BiInAcSb (space group P21/m), (11-2) surface plane; r2SCAN; γ_surf: 0.5 J m⁻²
Pt2Cu5Ge (space group Pbam), (100) surface, 10.5 Å film; r2SCAN; γ_surf: 1.7 J m⁻²
ZnFe3 (space group Cmmm), (001) surface plane; r2SCAN; γ_surf: 1.8 J m⁻²
Li4P2O8·4H2O (space group P21/c), (011) surface; r2SCAN+rVV10; γ_surf: 0.4 J m⁻²
Pt2GeSn (space group Pmmn), (100) surface plane, slab thickness = 4.0 Å; PET-OMAD-S (machine-learned potential); γ_surf: 0.9 J m⁻²
CuZnS2 (space group R3m), (11-20) surface; r2SCAN; γ_surf: 0.5 J m⁻²
Fe3Ta2Ge (space group R-3m), (10-17) surface plane; r2SCAN; γ_surf: 2.7 J m⁻²
Nb5Ru3O16 (space group P1), (011) surface plane; r2SCAN; γ_surf: 1.4 J m⁻²
pseudobrookite-type TiSc2O5, (001) surface plane, slab thickness = 5.0 Å; HSE06; γ_surf: 1.5 J m⁻²
CuHg2AlSe4 (space group I-42m), (001) surface; r2SCAN+rVV10 (remark: may be polar); γ_surf: 1.2 J m⁻²
AlZnLiAs2 (space group P-4m2), (001) surface plane; r2SCAN; γ_surf: 0.8 J m⁻²
Zr2MgN (space group R3m), (11-20) surface plane, slab thickness = 9.8 Å; r2SCAN; γ_surf: 1.7 J m⁻²
Zr3Ga5 (space group Cmcm), (110) surface; r2SCAN; γ_surf: 1.5 J m⁻²
SnIn2 (space group C2/m), (10-1) surface plane; r2SCAN+rVV10 (remark: perhaps lowered by a distortion); γ_surf: 0.5 J m⁻²
Cs2Au3Br (space group P-3m1), (10-12) surface; r2SCAN+rVV10; γ_surf: 0.4 J m⁻²
ThNdCN (space group P4/nmm), (001) surface plane; r2SCAN; γ_surf: 0.9 J m⁻²
1T-MoS2 (space group P-3m1), (01-12) surface; r2SCAN+rVV10 (remark: perhaps lowered by a distortion); γ_surf: 0.3 J m⁻²
β-AlLuB4, (001) surface plane; r2SCAN+rVV10; γ_surf: 2.3 J m⁻²
BeSrO2 (space group P3121), (10-12) surface plane; r2SCAN; γ_surf: 1.2 J m⁻²
As3Se2 (space group R-3m), (01-12) surface plane; r2SCAN+rVV10; γ_surf: 0.1 J m⁻²
UCoBa2O6 (space group Fm-3m), (110) surface plane, outermost layer half a plane of O, subsurface Ba2CoUO2; r2SCAN+U; γ_surf: 0.9 J m⁻²
chalcopyrite BeSiAs2 (space group I-42d), (116) surface plane; r2SCAN+rVV10; γ_surf: 1.3 J m⁻²
MgSrGe3 (space group Cmcm), (001) surface plane, slab thickness = 8.1 Å; LDA (remark: doubtful: it includes the strain energy of another functional's geometry); γ_surf: 0.8 J m⁻²
InTlF3 (space group C2/m), (010) surface plane, slab thickness = 8.7 Å; HISS (remark: doubtful: it includes the strain energy of another functional's geometry); γ_surf: 0.2 J m⁻²
Nb3Re (space group Fm-3m), (331) surface; r2SCAN; γ_surf: 2.9 J m⁻²
Cd4SSe3 (space group C2/m), (010) surface, 7.9 Å film; LDA (remark: doubtful: it includes the strain energy of another functional's geometry); γ_surf: 0.7 J m⁻²
orthorhombic MgSiN2 (space group Pna21), (120) surface plane; r2SCAN; γ_surf: 2.3 J m⁻²
Au3Cs2 (space group Immm), (001) surface plane; r2SCAN; γ_surf: 0.2 J m⁻²
Al2Hg9Ge4F24 (space group P-3), (10-11) surface plane; r2SCAN+rVV10; γ_surf: 0.4 J m⁻²
Mo3MgBaO8 (space group P63mc), (0001) surface plane; r2SCAN (remark: may be polar); γ_surf: 0.7 J m⁻²
Sr7Pd24ZrO32 (space group Im-3), (100) surface; r2SCAN; γ_surf: 1.8 J m⁻²
AgZnInTe3 (space group Cm), (010) surface; r2SCAN; γ_surf: 0.3 J m⁻²